First-principles data

r2SCAN with HSE06 band edges gives Li replacing Sr (Li(Sr)) in O9 Sr4 Ta2 (space group P6_3/m) (site 4f at 1/3 2/3 0.14, in the growth that favours it most) (remark: further charges may be stable) a defect formation energy of the +1 charge state for EF at the valence band edge of 1.37 eV, a defect formation energy of the 0 charge state for EF at the valence band edge of 2.52 eV and a defect formation energy of the -1 charge state for EF at the valence band edge of 3.62 eV.

r2SCAN with HSE06 band edges gives C replacing O (C(O)) in Na2 O5 Te2 (space group C2/c) (site 8f at 0.15 0.5 0.25, in the growth that favours it most) (remark: further charges may be stable) a defect formation energy of the +4 charge state for EF at the valence band edge of -0.47 eV, a defect formation energy of the +3 charge state for EF at the valence band edge of -0.40 eV, a defect formation energy of the +2 charge state for EF at the valence band edge of -0.01 eV, a defect formation energy of the +1 charge state for EF at the valence band edge of 2.71 eV, a defect formation energy of the 0 charge state for EF at the valence band edge of 5.25 eV and a defect formation energy of the -1 charge state for EF at the valence band edge of 8.17 eV.

r2SCAN with HSE06 band edges predicts that a Ge antisite on the Si site (Ge(Si)) in Ge1 P4 Si1 Zn2 (space group I-4) (in the growth that favours it most) has a defect formation energy of the 0 charge state for EF at the valence band edge of 0.03 eV.

r2SCAN with HSE06 band edges gives a S vacancy (V(S)) in Al1 Cu1 S2 (space group P-4m2) (in the growth that favours it most) a defect formation energy of the +2 charge state for EF at the valence band edge of 1.44 eV, a defect formation energy of the 0 charge state for EF at the valence band edge of 2.22 eV, a defect formation energy of the -1 charge state for EF at the valence band edge of 3.96 eV, a defect formation energy of the -2 charge state for EF at the valence band edge of 7.11 eV and a defect formation energy of the -3 charge state for EF at the valence band edge of 10.38 eV.

r2SCAN with HSE06 band edges gives a H interstitial defect (H(i)) in Ca2 Li4 Mg1 N6 Si2 (space group C2/m) (in the growth that favours it most) a defect formation energy of the +1 charge state for EF at the valence band edge of -0.81 eV and a defect formation energy of the -1 charge state for EF at the valence band edge of 5.11 eV.

r2SCAN+rVV10 with HSE06 band edges predicts that an Al vacancy (V(Al)) in Al3 As5 Ba3 (space group R-3c) (site 18e at 0.27 0 0.25, in the growth that favours it most) (remark: further charges may be stable) has a defect formation energy of the +3 charge state for EF at the valence band edge of 1.41 eV, a defect formation energy of the +2 charge state for EF at the valence band edge of 1.36 eV, a defect formation energy of the +1 charge state for EF at the valence band edge of 1.41 eV, a defect formation energy of the -1 charge state for EF at the valence band edge of 1.65 eV and a defect formation energy of the -3 charge state for EF at the valence band edge of 3.95 eV.

r2SCAN with HSE06 band edges gives Li replacing Zn (Li(Zn)) in Cs3 H5 Zn1 (space group I4/mcm) (in equilibrium with the phases into which the crystal would decompose) (remark: further charges may be stable) a defect formation energy of the +1 charge state for EF at the valence band edge of 0.11 eV and a defect formation energy of the -1 charge state for EF at the valence band edge of 2.88 eV.

r2SCAN with HSE06 band edges gives an Ir antisite on the vanadium site (Ir(V)) in Ir1 O9 V3 (space group C2/c) (site 4e at 0 0.47 0.25, in the growth that favours it most) (remark: further charges may be stable) a defect formation energy of the 0 charge state for EF at the valence band edge of 2.80 eV, a defect formation energy of the -1 charge state for EF at the valence band edge of 3.98 eV and a defect formation energy of the -2 charge state for EF at the valence band edge of 5.60 eV.